Computed values

| crystal | symmetry | method | result |
|---|---|---|---|
| V₂EuK₃O₈ | P2₁/m | r2SCAN meta-GGA | energy above hull 0.0 meV/atom; cohesive energy 5.31 eV/atom; density 3.79 g/cm³ |
| CaZrAs₂O₈ | I4̄m2 | r2SCAN meta-GGA | energy above hull 9 meV/atom; cohesive energy 5.40 eV/atom; density 4.58 g/cm³ |
| PbUF7 | P-1 | r2SCAN+rVV10 | energy above hull 0.0 meV/atom; cohesive energy 5.13 eV/atom; density 7.38 g/cm³; formation energy with spin-orbit coupling -3.405 eV/atom |
| RhNiRb₂F₆ | I4/mmm | r2SCAN+U | energy above hull 91 meV/atom; density 5.13 g/cm³ |